tetragonal InMgBi (space group P4/nmm) | PBEsol | bulk elastic modulus 35 GPa
monoclinic Cd2ZnS3 (space group C2) | PBEsol | hole effective mass mh* harmonically averaged over directions 0.312 m_0
hexagonal Ta4Si3 (space group P6/mmm) | r2SCAN | density ρ 12.63 g/cm^3 | E_coh per atom 6.76 eV per atom | DOS at EF 0.629 per eV per atom
(NF3)(BrF5) (space group Cmc21) | r2SCAN+D4 | cell volume per atom 14.4 Å³ per atom
monoclinic Tb2W2C3 (space group C2/m) | PET-OMat, quasi-harmonic to first order, on a structure that the potential relaxed and DFT didn't | MLIP-predicted CLTE at T = 300 K, averaged over the three axes 5.5 10⁻⁶/K | mean linear thermal expansion coefficient from 300 to 1000 K predicted by a machine-learning potential 6.3 10⁻⁶/K | average Grüneisen parameter at 300 K from a machine-learning potential 1.21 | thermal pressure coefficient at 300 K from a machine-learning potential 2.69 MPa/K
gamma-TiCu (space group P4/nmm) | PBE | DOS near EF (about ±0.2 eV) 0.626 states/eV per atom | mean carrier speed at the Fermi energy 3.753 10⁵ m/s
cubic YAu (space group Pm-3m), on the lattice of YCu | PET-OMAD-S (machine-learned potential) | bulk elastic modulus 143 GPa
tetragonal HfNbC2 (space group P4/mmm) | r2SCAN | formation enthalpy -0.92 eV per atom
orthorhombic TiBeGe (space group Pnma) | r2SCAN | net magnetic moment μ 0.00 μ_B/atom
A7 antimony, +2% biaxial strain in the (10-10) plane | PBE (remark: doubtful) | DOS near EF (about ±0.2 eV) 0.088 states/eV per atom | intraband plasma frequency ωp (isotropic average) 1.914 eV | direction-averaged ρλ 109.6 10⁻¹⁶ Ω m²
monoclinic AsTe3 (space group P21/m), no spin | r2SCAN+rVV10 | density ρ 6.57 g/cm^3 | E_coh per atom 2.55 eV per atom | DOS at EF 0.271 per eV per atom
tetragonal KBaNb2O6 (space group P4/mmm) | r2SCAN | shear modulus G 111 GPa | Young's modulus E 280 GPa
trigonal Zr2TiC3 (space group P-3m1) | PBEsol | DOS near EF (about ±0.2 eV) 0.153 states/eV per atom | intraband plasma frequency ωp (isotropic average) 3.294 eV | Drude plasma energy ħω_p along the c axis 3.433 eV | direction-averaged ρλ 28.95 10⁻¹⁶ Ω m² | in-plane ρλ product 30.87 10⁻¹⁶ Ω m² | ρλ along the c-axis 25.75 10⁻¹⁶ Ω m²
tetragonal CaPd2P2 (space group I4/mmm), on the lattice of SrPd2P2 | MS2 | computed E_gap 0.00 eV; vs observed: unstrained CaPd2P2 (ThCr2Si2 type, I4/mmm): band gap = 0 eV (a metal, no gap)
monoclinic CaFeO(PO4) (space group P21/c) | r2SCAN | formation enthalpy -2.56 eV per atom
calcium carbide-I (space group I4/mmm) | HSE06 | computed minimum direct band gap 3.665 eV